Compound & Space group & Case & Method & Remark & Result \\
\hline
C$_6$H$_4$CdN$_6$O$_8$Pb$_2$ & C2/c, No. 15 & - & r2SCAN+rVV10 & - & field gradient Vzz (Pb) -30.5 ×10²¹ V/m²; field gradient's asymmetry (Pb) 0.38; field gradient Vzz (Cd) -11.2 ×10²¹ V/m²; field gradient's asymmetry (Cd) 0.66 \\
SrCa3O4 & Pm-3m & N on O's site, site 1b at 0.5 0.5 0.5 & r2SCAN with HSE06 band edges & - & zero phonon line (electron capture at charge 0) 2.90 eV; relaxation energy (electron capture at charge 0) 0.91 eV; mean phonon energy (electron capture at charge 0) 49 meV; emission peak if radiative (electron capture at charge 0) 2.00 eV \\
quartz-type germanium oxide & - & Hf$_{Ge}$–Hf$_{Ge}$ pair & PBE0 & - & binding energy (positive if they attract) (Hf_Ge(0) + Hf_Ge(+1) → Hf_Ge–Hf_Ge(+1)) 0.50 eV; binding energy (positive if they attract) (Hf_Ge(0) + Hf_Ge(0) → Hf_Ge–Hf_Ge(0)) -0.15 eV \\
KPI$_3$ & P$\bar{1}$, No. 2 & - & r2SCAN+rVV10 & - & theoretical band gap 2.3 eV \\
BaCuSe2 & P4/nmm & - & r2SCAN+rVV10 & - & states at the Fermi level 0.33 per eV per atom \\
Ti-Ni-Al compound TiNi$_2$Al$_3$ & P4/mmm, No. 123 & - & vdW-DF & - & theoretical band gap 0.0 eV \\
Bi$_2$SeS$_2$ & Immm, No. 71 & (011) surface plane, S-terminated, with Bi beneath & r2SCAN+rVV10 & - & outer atoms move out from slab middle (S) 0.04 Å \\
Ce-Mg-Ni compound CeMg$_2$Ni$_9$ & R$\bar{3}$m, No. 166 & - & r2SCAN + spin-orbit coupling & - & spin magnetisation 0.19 T \\
cadmium tin arsenide (CdSn$_2$As$_2$) & R3m, No. 160 & - & r2SCAN+rVV10 & - & magnetic moment 0.0 μB/atom \\
lead lutetium telluride (PbLu$_2$Te$_4$) & P2/m, No. 10 & - & r2SCAN+rVV10 & - & volume 34 Å³/atom \\
Y-Hf-Rh compound Y$_4$HfRh$_5$ & P4/mmm, No. 123 & (110) surface plane, 9.4 Å film & PBEsol & - & surface energy 1.4 J/m2 \\
Pd-In compound Pd$_2$In & C2/m, No. 12 & - & HSE06 & - & density of states within about 0.2 eV of the Fermi level 0.227 states/eV per atom \\
Cu2GeS3 & Imm2 & - & LDA & - & density of states within about 0.4 eV of the Fermi level 0.137 states/eV per atom \\
cadmium molybdenum nitride (CdMoN$_2$) & P6$_3$mc, No. 186 & on the lattice of ZnMoN2 & HSE06 & doubtful & theoretical smallest direct gap 1.664 eV \\
Ba3SiS5 & Pnma & Bi on S's site & r2SCAN+rVV10, against HSE06's band edges & - & defect's donor level, below the conduction-band bottom 2.23 eV; defect's acceptor level, above the valence-band top 2.36 eV; defect's deepest level, from the nearer band edge 1.59 eV \\
Zn-Ga-Al compound ZnGa$_5$Al$_2$ & P$\bar{1}$, No. 2 & - & r²SCAN & - & permittivity at 633 nm (ε1) -60; permittivity at 633 nm (ε2) 18 \\
lanthanum molybdenum nitride (LaMoN$_3$) & P2$_1$/m, No. 11 & - & r2SCAN shifted to the HSE06 gap & - & theoretical onset above band gap 0.07 eV; onset of direct absorption at 10 per μm 2.98 eV; direct absorption at 589 nm 0.00 per μm; efficiency of an ideal solar cell 0.5 μm thick by direct absorption 13.6 % \\
bismuth aluminum oxide (BiAlO$_3$) & Pmc2$_1$, No. 26 & - & r²SCAN & - & elastic constant (C11) 284 GPa; elastic constant (C12) 107 GPa; elastic constant (C13) 79.5 GPa; elastic constant (C22) 175 GPa; elastic constant (C23) -20.6 GPa; elastic constant (C33) 153 GPa \\
bismuth zinc oxide (Bi$_2$ZnO$_6$) & P4$_2$/mnm, No. 136 & - & HSE06 & - & magnetic moment 0.0 μB/atom \\
Pb$_{16}$Tm$_7$ScSb$_8$O$_{48}$ & C2, No. 5 & - & r2SCANh & 4f levels left out & theoretical band gap 4.0 eV \\
c-indium sesquioxide & - & Sn$_{In}$–H$_{i}$ pair & PBE0 & - & binding energy (positive if they attract) (Sn_In(+1) + H_i(+1) → Sn_In–H_i(+2)) -0.31 eV \\
Hf-Zr-Pd compound Hf$_2$ZrPd$_9$ & P4/mmm, No. 123 & - & r²SCAN & - & reflectance (450 nm) 66 %; reflectance (550 nm) 62 %; reflectance (633 nm) 57 %; reflectance (650 nm) 56 % \\
junction between SiGe (Ge content 53.125%) and SiGe (Ge content 90.625%), coherently strained to (001)-oriented Si$_{0.875}$Sn$_{0.125}$ & - & - & HSE06 + spin-orbit coupling & - & electron barrier from the first layer into the second 0.244 eV; hole barrier from the first layer into the second -0.355 eV; theoretical first layer's gap 0.912 eV; theoretical second layer's gap 0.801 eV \\
ordered CaPd$_2$Sb$_{0.5}$As$_{1.5}$ & P$\bar{4}$m2, No. 115 & - & r²SCAN & - & plasma frequency 3.95 eV; rms Fermi velocity 5.53 ×10⁵ m/s; resistivity times mean free path 18.0 ×10⁻¹⁶ Ω m²; lowest plasma frequency 3.93 eV; highest plasma frequency 3.97 eV; resistivity times mean free path along best axis 17.5 ×10⁻¹⁶ Ω m² \\